Calculated properties

Formula; Symmetry; Functional; Result
TiSiGe; F222; PBEsol; "cell volume 351.0 Å³; number of atoms in the cell 24"
Ga3Al3As4P2; P1, no. 1; PBEsol; cell volume (12 atoms) 262.8 Å³
Li2Ba2ZrSe3S2; C2/m, no. 12; r2SCAN; "cell volume 507.7 Å³; number of atoms in the cell 20"
Na6PNbS8; P-4m2, no. 115; HSE06; "cell volume 646.3 Å³; number of atoms in the cell 16"
La2Au; Pnma, no. 62; PBEsol; cell volume (12 atoms) 346.8 Å³
CSe2; R-3c, no. 167; r2SCAN+D3(BJ); "cell volume (hexagonal axes) 2122 Å³; number of atoms in the cell 72"
SrLi2Pt; Cmcm, no. 63; SOGGA; "cell volume 349.0 Å³; number of formula units Z 4"
SiC; P3m1, no. 156; PBE; cell volume (Z = 3) 65.46 Å³